Calculated properties

Formula & Symmetry & Case & Method & Remark & Result \\
\hline
2H-tungsten disulphide & - & pair made of a substitutional carbon impurity at the sulfur site and a substitutional oxygen impurity at the sulfur site (C_S–O_S) & DFT (r2SCAN) & C_S–O_S(0) has its parts in two layers; C_S–O_S(-1) has its parts in two layers & charge-state transition level (0/1−) referenced to the VBM 0.37 eV \\
CoMnB2O5 & P-1 & - & r2SCAN+U & - & formation energy -2.2 eV atom⁻¹ \\
LaRhAs & I4_1md & - & DFT (r2SCAN) & - & unscreened plasma energy of the conduction electrons 3.04 eV; minimum Drude plasma frequency over polarization directions 2.45 eV; energy of the lowest plasmon mode 13.55 eV; solar absorptance of an opaque sample 51 %; luminous transmittance of a 10 nm thick film 28 %; hyperbolic bandwidth 0.00 eV \\
HfP2O7 (hafnium pyrophosphate) & P-1 & - & hybrid DFT (HSE06) & - & computed smallest direct gap 7.47 eV; bandgap calculated with spin–orbit coupling (SOC) 7.27 eV; computed minimum direct band gap with spin-orbit coupling 7.43 eV \\